Calculated properties

[r²SCAN+rVV10 with HSE06 band edges] trigonal SnSe2(0001)/hexagonal InGaO3(0001) heterostructure: valence band offset (film relative to the substrate) = 1.34 eV, conduction band offset (film relative to the substrate) = -0.691 eV
[r²SCAN+rVV10 with HSE06 band edges] trigonal MgCl2(0001)/cubic Rb2PtCl6(111) heterostructure: valence band offset (film relative to the substrate) = -1.59 eV, conduction band offset (film relative to the substrate) = 2.40 eV
[r²SCAN+rVV10 with dielectric-dependent hybrid r²SCAN band edges] tetragonal InGaSb2(001) [zincblende (100)]/cubic CdSe(100) heterostructure, lattice match 3 (remark: not checked against measurements): valence band offset (film relative to the substrate) = 1.49 eV, conduction band offset (film relative to the substrate) = -0.21 eV
[r²SCAN+rVV10 with HSE06 band edges] hexagonal MoSe2(0001)/trigonal BaMg2As2(0001) heterostructure: valence band offset (film relative to the substrate) = -0.868 eV, conduction band offset (film relative to the substrate) = -1.04 eV
[r²SCAN+rVV10] P-4m2 CdZnTe2(001) [zincblende (100)] on I-42d CdSnAs2(100), fit 3 (remark: not checked against measurements): valence band offset (film relative to the substrate) = 0.18 eV, conduction band offset (film relative to the substrate) = 1.29 eV
[r²SCAN+rVV10 with HSE06 band edges] cubic La2O3(110)/tetragonal SrS2(100) heterostructure: valence band offset (film relative to the substrate) = -1.86 eV, conduction band offset (film relative to the substrate) = 0.67 eV
[r²SCAN+rVV10 with HSE06 band edges] cubic CsH(110)/fluorite CaF2(110) heterostructure, lattice match 2: valence band offset (film relative to the substrate) = 5.33 eV, conduction band offset (film relative to the substrate) = -0.945 eV
[r²SCAN+rVV10 with HSE06 band edges] orthorhombic GeS(001)/monoclinic InTaO4(010) heterostructure: valence band offset (film relative to the substrate) = 3.00 eV, conduction band offset (film relative to the substrate) = -0.669 eV
[r²SCAN+rVV10 with HSE06 band edges] trigonal HfSe2(0001)/cubic ZrO2(111) heterostructure: valence band offset (film relative to the substrate) = 1.64 eV, conduction band offset (film relative to the substrate) = -2.36 eV
[r²SCAN+rVV10 with HSE06 band edges] cubic CrN(100)/zircon-type NbBO4(100) heterostructure: valence band offset (film relative to the substrate) = 2.74 eV, conduction band offset (film relative to the substrate) = 0.0598 eV
[r²SCAN+rVV10 with HSE06 band edges] R-3 ZnPtF6(01-12) on Pna21 CdP2(010): valence band offset (film relative to the substrate) = -3.07 eV, conduction band offset (film relative to the substrate) = -0.92 eV
[r²SCAN+rVV10 with HSE06 band edges] Fm-3m CeO2(110) on P-3m1 Cs2PtC2(10-10): valence band offset (film relative to the substrate) = -2.75 eV, conduction band offset (film relative to the substrate) = -0.79 eV
[r²SCAN+rVV10 with HSE06 band edges] tetragonal BaS3(001)/cubic RbH(100) heterostructure: valence band offset (film relative to the substrate) = -1.76 eV, conduction band offset (film relative to the substrate) = -3.21 eV
[r²SCAN+rVV10 with HSE06 band edges] cubic CdTe(110)/γ-AgI(110) heterostructure: valence band offset (film relative to the substrate) = 0.330 eV, conduction band offset (film relative to the substrate) = -0.655 eV
[r²SCAN+rVV10 with HSE06 band edges] Pnma LaYO3(100) on Pna21 BiInO3(010): valence band offset (film relative to the substrate) = -0.53 eV
[r²SCAN+rVV10 with HSE06 band edges] trigonal La2O2Se(0001)/scheelite-type HfGeO4(001) heterostructure: valence band offset (film relative to the substrate) = 3.00 eV, conduction band offset (film relative to the substrate) = 0.0227 eV